DFT results

[r²SCAN] GaPuO4(OH)2 [P-1]: m*h (20° off [101̄]) = 1.4 mₑ, m*h (14° off [110]) = 2.6 mₑ, mh* (15° from b*) = 4.1 mₑ
[r²SCAN] 21R-SiC: m* of holes parallel to the (001) plane = 1.1 mₑ, c-axis hole mass mh,c = 1.5 mₑ [experiment: SiC (6H, P63mc): hole mass 0.66 m_e (in the basal plane), hole mass 1.85 m_e (along c, 298 K)]
[r²SCAN] AlLiRb₂H₆ [P3̄m1]: m* of holes parallel to the (001) plane = 1.8 mₑ, c-axis hole mass mh,c = 0.75 mₑ
[r²SCAN] Cu₃Sr₂O₄Cl₂ [I4/mmm]: m* of holes parallel to the (001) plane = 0.92 mₑ
[r²SCAN+rVV10] EuSr₂Na₃Sb₂As [Amm2]: hole effective mass along the a axis = 3.2 mₑ
[r²SCAN] RbCaCO₃F [P6̄m2]: m* of holes parallel to the (001) plane = 1.1 mₑ
[r²SCAN+rVV10] C6H6N9Na3O3 [P-62c]: c-axis hole mass mh,c = 4.8 mₑ
[r²SCAN] RhTl₂Li₃O₆ [C2/m]: b-axis hole mass mh,b = 2.0 mₑ, hole effective mass along the a axis = 3.3 mₑ, effective mass of holes along c* = 7.9 mₑ
[r²SCAN] In₂SiO₅ [Pnnm]: b-axis hole mass mh,b = 4.0 mₑ, c-axis hole mass mh,c = 4.1 mₑ, hole effective mass along the a axis = 5.3 mₑ
[r²SCAN] Ca2B2O5 [P212121]: b-axis hole mass mh,b = 5.0 mₑ, hole effective mass along the a axis = 9.2 mₑ, c-axis hole mass mh,c = 26 mₑ
[r²SCAN+U+rVV10] MnHgLi₂Br₆ [R3]: m* of holes parallel to the (001) plane = 2.7 mₑ, c-axis hole mass mh,c = 1.9 mₑ
[r²SCAN+U] SrMg14NiO16 [Pmmm]: hole effective mass along the a axis = 0.26 mₑ